Simulation summary

Q: What does a learned potential, at 300 K with vibrations, on a structure that the potential relaxed and DFT didn't give for Co₂LaB₂ (space group P2₁/c, No. 14)?
A: The volume at 300 K with vibrations by a learned potential is 13.03 Å³ per atom.